DFT results

Formula  Space group  Theory  Computed energy band gap [eV]
K4La3YS8  R-3m  HSE06  3.36